{"formula": "YPd4Ag", "sg": "F-43m", "xc": "DFT (r2SCAN)", "interband contribution to ε2 at 0.5 eV": 72, "interband contribution to ε2 at 0.75 eV": 47, "interband contribution to ε2 at 1 eV": 34, "interband contribution to ε2 at 1.25 eV": 28, "interband contribution to ε2 at 1.5 eV": 28, "interband contribution to ε2 at 2 eV": 19}
{"formula": "Al₄Pt₃PdCa₂", "sg": "P-4m2", "xc": "DFT (r2SCAN)", "interband contribution to ε2 at 0.5 eV": 112, "interband contribution to ε2 at 0.75 eV": 75, "interband contribution to ε2 at 1 eV": 38, "interband contribution to ε2 at 1.25 eV": 29, "interband contribution to ε2 at 1.5 eV": 21, "interband contribution to ε2 at 2 eV": 11}